Computed values

Task: estimate the DFT (r2SCAN) result for CsS [P-62m, hexagonal].
Answer: volume of the conventional unit cell (12 atoms) 483.4 Å³

Task: estimate the hybrid DFT (HSE06) result for InHf3 [Fmmm, orthorhombic].
Answer: unit cell volume (Z = 4) 353.4 Å³

Q: What does MACE-MPA-0 (machine-learned potential) give for TiAl2PbO6 [I-42m, tetragonal]?
A: The unit cell volume is 209.1 Å³ and the number of atoms in the cell is 20.

Q: What does r2SCAN+D3(BJ) give for Al2GaB5N8 [P3m1, trigonal]?
A: The volume of the unit cell is 173.5 Å³ and the number of formula units Z is 1.

Task: estimate the SevenNet-l3i5 (machine-learned potential) result for V2CoSe4 [C2/m, monoclinic].
Answer: unit cell volume (14 atoms) 237.5 Å³ and volume per atom 16.97 Å³

Task: estimate the hybrid DFT (HSE06) result for CoRb2O3 [Cmce, orthorhombic].
Answer: volume of the unit cell (48 atoms) 927.8 Å³ and volume per atom 19.33 Å³

Task: estimate the HSE06+D3 result for trifluorosulfonium tetrafluoroborate [P21/m, monoclinic].
Answer: cell volume (18 atoms) 242.8 Å³ and volume per atom 13.49 Å³

Task: estimate the PET-OMat-S (machine-learned potential) result for Au4GeSb3 [Pm-3m].
Answer: unit cell volume (Z = 1) 183.4 Å³